Computed values

Formula & Space group & Theory & Result \\
\hline
Ti$_{5}$Si & R32 & DFT-PBEsol & cell volume V (hexagonal axes, 18 atoms) 282.5 Å³ \\
PbTiO$_{3}$ & P2$_{1}$/m & r²SCAN+rVV10 & cell volume V (Z = 2) 139.0 Å³; volume per atom 13.90 Å³ \\
SiBr$_{3}$ & R$\bar{3}$ & HSE06+D3 & cell volume V (hexagonal axes, 24 atoms) 880.7 Å³ \\
MnCrO3(OH) & Pc & r²SCAN+U & cell volume V 117.9 Å³; number of formula units Z 2 \\
LiAlS$_{2}$ & R$\bar{3}$m & PET-MAD-S 1.6 (machine-learned potential) & cell volume V (hexagonal axes, Z = 3) 232.8 Å³ \\
ScInS$_{3}$ & Cm & DFT-PBEsol & cell volume V 429.2 Å³; number of formula units Z 4 \\
Cd2Sn2As3P & C2 & r²SCAN+rVV10 & cell volume V 435.7 Å³; number of formula units Z 2; volume per atom 27.23 Å³ \\
CoNi2RhAl4 & Pmmm & PET-OMat-S (machine-learned potential) & cell volume V 98.87 Å³; number of atoms in the cell 8 \\
Sc$_{3}$MnB$_{7}$ & Cmcm & DFT-r2SCAN & cell volume V 431.2 Å³; number of formula units Z 4; volume per atom 9.800 Å³ \\
PbF$_{2}$ & Fm$\bar{3}$m & PET-MAD-S 1.6 (machine-learned potential) & cell volume V 208.3 Å³; number of formula units Z 4 \\
SrPbTeO$_{6}$ & P312 & MACE-MPA-0+D3(BJ) (machine-learned potential) & cell volume V 140.4 Å³; number of formula units Z 1; volume per atom 15.60 Å³ \\
SrCuZnF$_{7}$ & P4$_{2}$/mmc & DFT-r2SCAN & cell volume V (20 atoms) 245.6 Å³; volume per atom 12.28 Å³ \\